The Cu interstitial in Lu3Ga5O12 garnet was studied in the study of a defect (r2SCAN, against HSE06's band edges), where its formation energy of the defect with the Fermi level at mid-gap, under growth conditions that favour it equals 3.19 eV and its formation energy of interstitial Cu at mid-gap, referenced to elemental Cu equals 3.19 eV.
Within r²SCAN, intermetallic EuTl2 (P63/mmc, #194) is found to have an elastic tensor component C11 of 71.3 GPa, an elastic tensor component C12 of 37.5 GPa, an elastic tensor component C13 of 19.2 GPa, an elastic tensor component C33 of 52.1 GPa and an elastic tensor component C44 of 29.7 GPa.